Within HSE, the Na-Zr pair (Na_i–Zr_Si) in quartz (SiO2) (P3221) (remark: the host may rearrange around Zr_Si–Na_i(-1)) is found to have a metastable (-/0) level relative to the valence band maximum of 6.15 eV and a metastable (-/0) level's depth below the conduction band minimum of 1.64 eV.